Computed values

* MnPd7 (Fm-3m): r2SCAN magnetic moment 6.45 μB/formula unit
* high-pressure orthorhombic tungsten dioxide: r2SCAN magnetic moment 0.00 μB/formula unit
* RhCo$_3$Si$_2$ (Pmn2$_1$, orthorhombic): r2SCAN (remark: the magnetic order is undecided) magnetic moment 3.02 μB/formula unit
* AgPdCrF6 (P-31c): PBE+U (remark: another spin order may be lower) magnetic moment 1.00 μB/formula unit
* L12 Co$_3$W: PBE magnetic moment 0.72 μB/formula unit
* MoLi$_4$O$_5$ (I4, tetragonal): r²SCAN+rVV10 magnetic moment 0.00 μB/formula unit
* PtSiSb (P2$_1$3, cubic): r2SCAN magnetic moment 0.00 μB/formula unit
* K2Ni3Ge5O14 (P-1): r²SCAN+U magnetic moment 0.00 μB/formula unit
* LiGd2Ge2Si (Pnnm): PBE+U (remark: another spin order may be lower) magnetic moment 14.72 μB/formula unit
* TlSi$_3$As$_3$ (Pbam, orthorhombic): r²SCAN+rVV10 magnetic moment 0.00 μB/formula unit
* Ga$_2$Au$_2$SiO$_4$ (P3, trigonal): r2SCAN magnetic moment 0.00 μB/formula unit
* CuCo$_2$Fe$_2$Y (Amm2, orthorhombic): r2SCAN magnetic moment 8.26 μB/formula unit
* zinc-blende manganese telluride: PBEsol+SOC (remark: other calculations of this phase find no net moment) magnetic moment 4.85 μB/formula unit
* PuBi$_2$Rb$_3$S$_6$ (C2/m, monoclinic): r²SCAN+rVV10 magnetic moment 0.00 μB/formula unit
* Hf2Zr3RhSb3 (P63/mcm): r2SCAN magnetic moment 0.00 μB/formula unit
* NaCo2O4 (Pmmn): r2SCAN (remark: the magnetic order is undecided) magnetic moment 0.00 μB/formula unit
* Zn$_2$Er (Imma, orthorhombic): PBEsol+U (remark: other calculations of this phase find no net moment) magnetic moment 3.11 μB/formula unit
* Y$_2$SCl$_2$ (R$\bar{3}$m, rhombohedral): r²SCAN+D4 magnetic moment 0.00 μB/formula unit
* AlOsThH$_2$ (P6$_3$/mmc, hexagonal): r2SCAN magnetic moment 0.00 μB/formula unit
* In$_3$Rh$_2$La$_3$ (P$\bar{6}$2m, hexagonal): r2SCAN magnetic moment 0.00 μB/formula unit
* CdCl2-type NiCl2 (R-3m): B3LYP (remark: it relaxed far from the starting structure; in its own antiferromagnetic order) magnetic moment 0.00 μB/formula unit
* Mg2RhH6 (Fm-3m): PBE magnetic moment 0.00 μB/formula unit
* Cs4Sc4NbP7S28 (P1): HSEsol magnetic moment 0.00 μB/formula unit
* NiSi (I4/mmm): r2SCAN magnetic moment 0.00 μB/formula unit